First-principles data

YScInN3 (space group Imm2) | PET-OMat-S (machine-learned potential) | unit cell volume (12 atoms) 157.6 Å³
Sr2CaBi2 (space group Ibam) | r²SCAN+rVV10 | unit-cell volume 788.8 Å³ | number of formula units Z 4
Ag2In (space group Cmcm) | PET-OMat-S (machine-learned potential) | conventional cell volume 235.2 Å³ | number of atoms in the cell 12
Ta3VCr8 (space group P-4m2) | PBEsol | volume of the unit cell (12 atoms) 157.5 Å³
HfSTe (space group P3m1) | LDA | volume of the unit cell 72.67 Å³ | number of atoms in the cell 3
TaW3 (space group Fm-3m) | PET-OMAD-S (machine-learned potential) | unit cell volume (Z = 4) 257.5 Å³ | volume per atom 16.09 Å³
ZrPd3Cd2 (space group P-3m1) | r²SCAN | volume of the conventional unit cell 104.6 Å³ | number of formula units Z 1 | volume per atom 17.43 Å³
rhombohedral germanium telluride | AM05 | unit cell volume (hexagonal axes) 158.1 Å³ | number of atoms in the cell 6
β-bismuth arsenate | rev-vdW-DF2 | unit cell volume 309.4 Å³ | number of formula units Z 4
Ta4AlTe4Se4 (space group F-43m) | r²SCAN | volume of the unit cell 1321 Å³ | number of atoms in the cell 52 | volume per atom 25.41 Å³
tungsten(III) oxide (space group P63/mmc) | HSE06+D3(BJ) | volume of the unit cell 108.4 Å³ | number of formula units Z 2 | volume per atom 10.84 Å³
BGa3Al4N8 (space group P3m1) | r²SCAN | cell volume 164.1 Å³ | number of formula units Z 1
AgCu2PS4 (space group Pmn21) | HSE06+D3 | cell volume 287.4 Å³ | number of formula units Z 2
PbHg2MgTe2S2 (space group C2) | r²SCAN | cell volume V (16 atoms) 502.3 Å³
Na3LiI4 (space group R-3m) | PET-MAD-S 1.6 (machine-learned potential) | conventional cell volume (hexagonal axes) 756.1 Å³ | number of formula units Z 3 | volume per atom 31.50 Å³
SrRuIrSe6 (space group P312) | BLYP (remark: doubtful: it relaxed to a cell whose proportions differ from the given one's by over 8%) | cell volume 236.1 Å³ | number of atoms in the cell 9 | volume per atom 26.23 Å³
Ti5S2Se4Te4 (space group P3m1) | rev-vdW-DF2 | volume of the unit cell 346.6 Å³ | number of atoms in the cell 15
SbI3Cl8 (space group P-1) | MACE-MPA-0+D3(BJ) (machine-learned potential) | conventional cell volume (12 atoms) 395.4 Å³ | volume per atom 32.95 Å³
ScRu4B4 (space group I41/acd) | r²SCAN | cell volume V (Z = 8) 804.2 Å³
Ra2GdPaO6 (space group Fm-3m) | r²SCAN | unit cell volume (40 atoms) 710.8 Å³ | volume per atom 17.77 Å³
AgGeSb (space group P213) | r²SCAN | unit cell volume 275.5 Å³ | number of formula units Z 4 | volume per atom 22.95 Å³
PtCu5Al2 (space group R-3m) | rev-vdW-DF2 | unit-cell volume (hexagonal axes) 311.2 Å³ | number of atoms in the cell 24
CdZn3S2Se2 (space group Amm2) | OFR2 | conventional cell volume 353.4 Å³ | number of atoms in the cell 16 | volume per atom 22.09 Å³
Mg3MoN4 (space group Pmn21) | r²SCAN | cell volume V (16 atoms) 204.0 Å³
SrZn2P2 (space group P-3m1) | HSE06 | unit cell volume (5 atoms) 103.6 Å³
ordered Ga1.5Al0.5O3 (space group Cm) | SevenNet-0 (machine-learned potential) | unit cell volume (20 atoms) 211.2 Å³
CoMn3 (space group P4/nmm) | SevenNet-0 (machine-learned potential) | unit cell volume 86.25 Å³ | number of formula units Z 2
Hf2GaC (space group R-3m) | HSE06 | unit cell volume (hexagonal axes) 195.0 Å³ | number of formula units Z 3
HfSnO4 (space group I41/amd) | MACE-MPA-0+D3(BJ) (machine-learned potential) | unit cell volume (24 atoms) 317.2 Å³
Cd3Al3Sb3S2O (space group Cm) | HISS | unit cell volume (24 atoms) 605.2 Å³
LiNbSe3 (space group R-3c) | PBE | unit cell volume (hexagonal axes, 30 atoms) 694.8 Å³
VMoN2 (space group P4/mmm) | LDA | volume of the conventional unit cell 36.22 Å³ | number of atoms in the cell 4 | volume per atom 9.054 Å³